Computed values

Q: What does DFT (r2SCAN) give for the strontium calcium silicide SrCaSi2 (#38)?
A: The unscreened plasma energy of free electrons is 2.47 eV, the least unscreened plasma energy over polarisations is 1.74 eV, the lowest plasmon is 12.43 eV, the sunlight absorbed by an opaque piece is 63 %, the daylight through a 10 nm film is 34 % and the width of hyperbolic range is 0.00 eV.

Task: estimate the DFT (r2SCAN) result for the Ca-Mg-Pd compound CaMg2Pd (#63).
Answer: unscreened plasma energy of free electrons 5.37 eV, least unscreened plasma energy over polarisations 4.65 eV, lowest plasmon 9.02 eV, plasmonic quality −ε1/ε2 at 633 nm 1.9, sunlight absorbed by an opaque piece 24 % and daylight through a 10 nm film 46 %

Q: What does r2SCAN+rVV10 give for the yttrium telluride Y2Te5 (#63)?
A: The unscreened plasma energy of free electrons is 5.64 eV, the least unscreened plasma energy over polarisations is 0.12 eV, the lowest plasmon is 2.25 eV, the width of clear window above plasmon is 0.00 eV and the sunlight absorbed by an opaque piece is 45 %.

Task: estimate the DFT (r2SCAN) result for Sc6AlP2Se3 (#12).
Answer: unscreened plasma energy of free electrons 3.04 eV, least unscreened plasma energy over polarisations 2.63 eV, lowest plasmon 17.70 eV, sunlight absorbed by an opaque piece 56 %, daylight through a 10 nm film 47 % and width of hyperbolic range 0.00 eV

Task: estimate the DFT (r2SCAN) result for the Au-Sn compound Au5Sn7 (#12).
Answer: unscreened plasma energy of free electrons 5.43 eV, least unscreened plasma energy over polarisations 4.45 eV, lowest plasmon 11.16 eV, plasmonic quality −ε1/ε2 at 633 nm 1.2, sunlight absorbed by an opaque piece 19 % and daylight through a 10 nm film 16 %

Task: estimate the DFT (r2SCAN) result for the scandium zinc silicide ScZn11Si (#12).
Answer: unscreened plasma energy of free electrons 5.08 eV, least unscreened plasma energy over polarisations 4.49 eV, lowest plasmon 13.15 eV, plasmonic quality −ε1/ε2 at 633 nm 0.18, sunlight absorbed by an opaque piece 30 % and daylight through a 10 nm film 9 %

Task: estimate the DFT (r2SCAN) result for the calcium yttrium magnesium sulfide Ca2YMgS4 (#10).
Answer: unscreened plasma energy of free electrons 3.52 eV, least unscreened plasma energy over polarisations 3.17 eV, lowest plasmon 1.69 eV, width of clear window above plasmon 2.48 eV, sunlight absorbed by an opaque piece 68 % and daylight through a 10 nm film 92 %

Task: estimate the DFT (r2SCAN) result for the Sr-Pt-Zn-In compound Sr2Pt4Zn3In (#115).
Answer: unscreened plasma energy of free electrons 4.32 eV, least unscreened plasma energy over polarisations 3.58 eV, lowest plasmon 10.72 eV, plasmonic quality −ε1/ε2 at 633 nm 0.58, sunlight absorbed by an opaque piece 35 % and daylight through a 10 nm film 31 %

Q: What does r2SCAN+rVV10 give for AgSn2Se4 (Fd-3m)?
A: The unscreened plasma energy of free electrons is 3.03 eV, the lowest plasmon is 0.93 eV, the width of clear window above plasmon is 0.39 eV, the sunlight absorbed by an opaque piece is 68 %, the daylight through a 10 nm film is 57 % and the mean interband ε2 from 800 to 2500 nm is 0.58.

Q: What does DFT (r2SCAN) give for Sc2VIr5B2 (P4/mbm)?
A: The unscreened plasma energy of free electrons is 2.38 eV, the least unscreened plasma energy over polarisations is 0.66 eV, the lowest plasmon is 22.10 eV, the sunlight absorbed by an opaque piece is 47 %, the daylight through a 10 nm film is 16 % and the width of hyperbolic range is 0.20 eV.

Task: estimate the DFT (r2SCAN) result for the Ca-Au-Zn compound Ca2AuZn3 (#69).
Answer: unscreened plasma energy of free electrons 5.31 eV, least unscreened plasma energy over polarisations 5.05 eV, lowest plasmon 11.07 eV, plasmonic quality −ε1/ε2 at 633 nm 1.7, sunlight absorbed by an opaque piece 23 % and daylight through a 10 nm film 44 %

Task: estimate the DFT (r2SCAN) result for the tantalum nickel boride TaNi2B4 (#71).
Answer: unscreened plasma energy of free electrons 4.15 eV, least unscreened plasma energy over polarisations 2.78 eV, lowest plasmon 23.41 eV, sunlight absorbed by an opaque piece 47 %, daylight through a 10 nm film 24 % and width of hyperbolic range 0.00 eV

Task: estimate the DFT (r2SCAN) result for the Ca-Cu-In compound Ca8Cu2In (#12).
Answer: unscreened plasma energy of free electrons 2.36 eV, least unscreened plasma energy over polarisations 2.16 eV, lowest plasmon 9.60 eV, plasmonic quality −ε1/ε2 at 633 nm 0.84, sunlight absorbed by an opaque piece 34 % and daylight through a 10 nm film 45 %

Q: What does DFT (r2SCAN) give for the Sc-Ti-Al compound Sc2TiAl9 (#123)?
A: The unscreened plasma energy of free electrons is 5.12 eV, the least unscreened plasma energy over polarisations is 5.06 eV, the lowest plasmon is 15.91 eV, the sunlight absorbed by an opaque piece is 41 %, the daylight through a 10 nm film is 16 % and the width of hyperbolic range is 0.00 eV.

Task: estimate the DFT (r2SCAN) result for the Ag-Zn-Ga compound Ag5ZnGa4 (#12).
Answer: unscreened plasma energy of free electrons 6.56 eV, least unscreened plasma energy over polarisations 5.97 eV, lowest plasmon 10.41 eV, plasmonic quality −ε1/ε2 at 633 nm 0.79, sunlight absorbed by an opaque piece 23 % and daylight through a 10 nm film 16 %

Task: estimate the DFT (r2SCAN) result for the cesium lead fluoride Cs3Pb4F12 (#229).
Answer: unscreened plasma energy of free electrons 1.99 eV, lowest plasmon 1.20 eV, interband onset 5.03 eV, width of clear window above plasmon 3.83 eV, sunlight absorbed by an opaque piece 81 % and daylight through a 10 nm film 99 %